Simulation summary

We ran r²SCAN+rVV10 with HSE06 band edges on an AgBr(100) (Fm3̄m)/CaSnO₃(0001) (R3̄) heterostructure, fit 2 and found that its band offset VBM(film) − VBM(substrate) is 1.52 eV and its band offset CBM(film) − CBM(substrate) is -1.34 eV.
We ran r²SCAN+rVV10 with HSE06 band edges on a SiO₂(100) (I4̄2d)/Cu₂CdGeTe₄(110) (I4̄2m) heterostructure and found that its band offset VBM(film) − VBM(substrate) is -5.22 eV and its band offset CBM(film) − CBM(substrate) is 2.08 eV.